| Crystal | Symmetry | Theory | Result |
|---|---|---|---|
| Cd8SnSiGe2 | I4/mmm | PET-OMat-S (machine-learned potential) | volume of the conventional unit cell 594.3 Å³; number of atoms in the cell 24 |
| L11 PdPt | - | r2SCAN+rVV10 | unit-cell volume (hexagonal axes) 89.40 Å³; number of formula units Z 3; volume per atom 14.90 Å³ |
| MnSe | P4/nmm, #129 | r2SCAN+rVV10 | unit cell volume (Z = 2) 92.60 Å³; volume per atom 23.15 Å³ |
| Mg2SeI2 | R-3m, #166 | HSE06+D3 | conventional cell volume (hexagonal axes, 15 atoms) 426.9 Å³ |
| Rb2Au2ZrSe4 | C222, #21 | r2SCAN+rVV10 | cell volume 514.1 Å³; number of atoms in the cell 18 |
| AsP2S6 | P-31m, #162 | vdW-DF3-opt1 | cell volume (9 atoms) 170.3 Å³; volume per atom 18.93 Å³ |
| Ba2TiZrO6 | Amm2 | DFT-HSE06 | unit cell volume 279.4 Å³; number of formula units Z 2 |
| Zr6FeGaSn | P-6, #174 | DFT-r2SCAN | cell volume 185.5 Å³; number of formula units Z 1; volume per atom 20.61 Å³ |